Task: estimate the HSE06 with r2SCAN's spin-orbit shift result for the 2D heterostructure GaSe/WTe2.
Answer: computed band gap of WTe2 1.139 eV and computed band gap of GaSe 2.983 eV

Task: estimate the HSE06 with r2SCAN's spin-orbit shift result for HfNI on SnSe2.
Answer: computed band gap of SnSe2 1.45 eV and computed band gap of HfNI 1.37 eV